Calculated properties

r2SCAN run on Y2CoRu3P4 (space group C222) finished: volume of the conventional unit cell = 301.2 Å³, number of atoms in the cell = 20, volume per atom = 15.06 Å³
PBE run on Cu3MgMn4O12 (space group Im-3) finished: unit-cell volume (Z = 2) = 373.6 Å³